Calculated properties

Cmcm TiSi2(021) on Ia-3 Ho2O3(110) was studied in r2SCAN+rVV10, where its shortest distance across equals 1.73 Å and its interface dipole equals 2.90 eV.
Within r2SCAN+rVV10, Au(111) (Fm-3m) on a ZrMo2O8(20-1) (C2/c) substrate is found to have a shortest distance across of 2.33 Å and an interface dipole of -0.420 eV.
Within r2SCAN+rVV10, NbRh3(110) (Pm-3m) on a Si3N4(10-10) (P31c) substrate is found to have a shortest distance across of 2.12 Å and an interface dipole of -1.52 eV.
SiO2(110) (I-42d) on a CaCd2As2(0001) (P-3m1) substrate was studied in r2SCAN+rVV10, where its shortest distance across equals 2.15 Å.
Within r2SCAN+rVV10, P6/mmm CoSn(0001) on P4/nmm CuMnAs(001) is found to have a shortest distance across of 2.38 Å and a contact potential of 0.04 eV.
Within r2SCAN+rVV10, W(100) (Im-3m) on an InNbO4(010) (P2/c) substrate is found to have a shortest distance across of 2.05 Å and an interface dipole of 0.61 eV.
Within r2SCAN+rVV10, P63/mmc Mg(0001) on Fm-3m CaF2(111) is found to have a shortest distance across of 2.05 Å and an interface dipole of 1.23 eV.
Within r2SCAN+rVV10, TiB2(10-12) (P6/mmm) on an AlSb(110) (F-43m) substrate is found to have a shortest distance across of 2.09 Å and an interface dipole of -1.08 eV.